SrAu$_4$As$_2$ [#166]; MACE-MPA-0 (machine-learned potential); unit cell volume (hexagonal axes): 452.3 Å³; number of atoms in the cell: 21; volume per atom: 21.54 Å³
NbBiBa$_2$O$_6$ [#12]; HSE06; unit-cell volume (Z = 2): 312.4 Å³
SrCN$_2$ (strontium carbodiimide) [#166]; PET-OMat-S (machine-learned potential); unit-cell volume (hexagonal axes): 126.3 Å³; number of formula units Z: 3
IrCu$_3$Ag$_2$Ni [#8]; r²SCAN; volume of the conventional unit cell (Z = 2): 187.7 Å³
V4Ru5Zn [P4/mmm]; r²SCAN; cell volume: 133.8 Å³; number of formula units Z: 1
CaBe3O4 [Pca21]; r²SCAN; volume of the conventional unit cell: 278.7 Å³; number of atoms in the cell: 32; volume per atom: 8.710 Å³
SnZn$_2$GeAs$_4$ [#82]; r²SCAN; cell volume: 382.4 Å³; number of formula units Z: 2
NbO$_2$F (niobium dioxide fluoride) [#166]; r²SCAN; unit cell volume (hexagonal axes, Z = 6): 427.9 Å³
IrPS [P213]; r²SCAN; volume of the unit cell (12 atoms): 182.0 Å³
TiO$_4$S [#14]; r²SCAN; unit cell volume (Z = 4): 317.3 Å³
SrBa$_4$O$_5$ [#87]; SCAN+rVV10; cell volume V: 403.8 Å³; number of atoms in the cell: 20
AuLiCl$_2$ [#180]; HSE06; unit cell volume (12 atoms): 376.6 Å³
InFe$_2$Nb$_2$ [#127]; MACE-MPA-0 (machine-learned potential); unit-cell volume (Z = 2): 154.9 Å³
ZnNi3S4 [Cmc21]; r²SCAN+rVV10; unit cell volume (Z = 4): 485.4 Å³
GdPaO4 [I41/amd]; r²SCAN; volume of the unit cell: 315.6 Å³; number of atoms in the cell: 24
Cu$_3$N (tricopper nitride) [#221]; SCAN; conventional cell volume (4 atoms): 53.76 Å³